First-principles data

PBE+D3(BJ) predicts that a 2D sheet of Sb2Se2Te (two layers, parallel, Se over Te) has an interlayer binding energy of the bilayer of 0.424 J/m^2.
r2SCAN predicts that Cs2KAlO3 (C2/m) has an energy gain upon hole self-trapping of 0.73 eV and a self-trapped hole level depth of 1.82 eV.
r2SCAN predicts that Nd4Cu3MoO12 (Pmn21) has an average volume per atom of 14.2 Å^3/atom.
r2SCAN gives Ag2TcBr6 (Fm-3m) a magnetization of 0.00 T.
PET-OMAD, Reuss's bound at 300 K (on a structure that the potential relaxed and DFT didn't) gives ZnPdPt2O6 (Cmmm) a Reuss-averaged bulk modulus BR at 300 K (ML potential) of 204 GPa.
r2SCAN predicts that TaRu2Al (P4/mmm) has an average volume per atom of 14.5 Å^3/atom.
MS2 predicts that half-Heusler LiAlSi has a theoretical minimum direct band gap of 2.222 eV.
r2SCAN+U gives Na4NiPd3F12 (R3) an average volume per atom of 13.2 Å^3/atom.
r2SCAN predicts that Ti2Mn3Si (P63/mmc) has an average volume per atom of 13.3 Å^3/atom.
r2SCAN gives YInSiO5 (C2/c) a magnetic moment of 0.00 μB per atom.
r2SCAN+D4 gives ScTeCl (Pmmn) a theoretical Kane energy at the minimum direct band gap of 0.00 eV.
r2SCAN gives Ga3N2P (P3m1) (remark: doubtful) a direction-averaged Drude plasma frequency of 1.749 eV, a basal-plane Drude plasma energy ħω_p of 1.913 eV, a ħω_p,c of 1.365 eV and a c-axis resistivity scaling figure of merit (ρ0λ) of 173.5 10⁻¹⁶ Ω m².
r2SCAN+U predicts that TlFeO2 (R-3c) has a heat of formation of -1.35 eV atom⁻¹.
r2SCAN+U gives orthorhombic dysprosium chromite a density of 7.99 g/cm3 and an energy relative to competing phases of -68 meV/atom. Measurements on it find a density of 7850 kg/m³, or 7.85 g/cm³.
optB88-vdW predicts that HgCd3S3Se (P3m1) has a G_VRH of 13.71 GPa, a VRH-averaged elastic modulus E of 37.73 GPa, a c11 of 70.17 GPa, a c12 of 43.96 GPa and a c13 of 36.96 GPa.
PBEsol gives ScAlN2 (P3m1) (+1.6% biaxial strain in the (0001) plane) a c33 of 121.0 GPa, a c44 of 89.77 GPa, an energy relative to the unstrained structure of 3.204 meV/atom, a mean in-plane stress σ∥ (positive = tensile) of 2.403 GPa, a Voigt-Reuss-Hill Poisson ratio ν_VRH of 0.333 and an aggregate compressional wave velocity VP of 7.848 km/s.
r2SCAN predicts that NaZnP (P4/nmm) has a high-frequency dielectric constant ε∞ of 7.86, a lowest optical phonon frequency at Γ of 117 1/cm, a highest zone-centre vibrational frequency including the LO shift of 321 1/cm and a polar coupling factor 1/ε(∞) − 1/ε(0) of 0.0634.
r2SCAN predicts that K2PbF6 (potassium hexafluoroplumbate) (P-3m1) has a density of 4.63 g/cm3 and a cohesive energy of 3.71 eV atom⁻¹.
r2SCAN+U gives V3O7 (trivanadium heptoxide) (P1) a theoretical direct band gap of 1.32 eV.
r2SCAN+D4 predicts that HgUO4 (R-3m) has a density of 10.72 g/cm3.
r2SCAN+U gives SrFe2O4 (Cmcm) a density of 5.45 g/cm3 and an energy relative to competing phases of 76 meV/atom.
PBE against the same mixture predicts that KPbF3 (R3c) (compare: mixture) has an energy above the competing phase assemblage with the Perdew-Burke-Ernzerhof functional of -8 meV/atom.
r2SCAN gives D022 TaAl3 (I4/mmm) a N(E) within ~0.2 eV of EF of 0.127 states/eV per atom, a direction-averaged Drude plasma frequency of 1.903 eV, a basal-plane Drude plasma energy ħω_p of 1.857 eV, an orientationally averaged ρλ figure of merit of 56.25 10⁻¹⁶ Ω m², a (ρλ)_ab of 63.87 10⁻¹⁶ Ω m² and a c-axis resistivity scaling figure of merit (ρ0λ) of 45.41 10⁻¹⁶ Ω m².
the learned potential PET-MAD, at its own relaxed structure and not DFT's predicts that LiBS4 (C2/c) has a volume V after geometry optimisation with a machine-learned force field of 20.17 Å^3/atom, a formation energy ΔEf with structures relaxed and evaluated by a machine-learned interatomic potential of -0.530 eV atom⁻¹ and an energy relative to competing phases from a machine-learning potential at its own optimized geometries of 95 meV/atom.
r2SCAN+rVV10, from the optical spectrum gives tetragonal yttrium dicarbide (I4/mmm) a free-carrier plasma frequency ωp of 7.02 eV.
r2SCAN gives CsMnCrSe2 (I-4m2) an average volume per atom of 26.5 Å^3/atom.
HSE06 predicts that Zn2SSe (P-4m2) has a theoretical minimum direct band gap of 2.853 eV.
r2SCAN gives NaUO2Cl2 (Amm2) a density of 4.25 g/cm3, an energy relative to competing phases of 30 meV/atom and a cohesive energy of 5.20 eV atom⁻¹.
r2SCAN gives Zr3Si (Pm-3n) a largest site-resolved magnetic moment of 0.11 Bohr magnetons, a magnetization of 0.10 T and an absolute value of the spin polarization at EF of 9 %.
PBEsol gives CaScGeH (P-6m2) a N(E) within ~0.2 eV of EF of 0.129 states/eV per atom, a G_VRH of 26.48 GPa, a VRH-averaged elastic modulus E of 69.04 GPa, a Voigt-Reuss-Hill Poisson ratio ν_VRH of 0.304, an aggregate compressional wave velocity VP of 5.176 km/s and an aggregate shear-wave velocity VS of 2.748 km/s.
PBEsol gives Fe3Ni2 (P4/mmm) a theoretical band gap Eg of 0.00 eV.
PBE gives the point defect Ga_{Sn} in CaSnF6 (R-3) (1 in 4) a unit cell dimension a of 5.898 Å, a unit-cell edge length c of 14.72 Å, an average of the 6 shortest interatomic distances from the doping site of 1.919 Å and a relative change in volume per atom of -0.451 %.